Simulation summary

Crystal, Symmetry, Functional, Result
hexagonal-diamond germanium, P6_3/mmc, rSCAN, unit-cell volume (4 atoms) 91.91 Å³
orthorhombic As1 La1 Pd2 Sb1, Cmcm, PET-OMat-S (machine-learned potential), cell volume (Z = 4) 435.1 Å³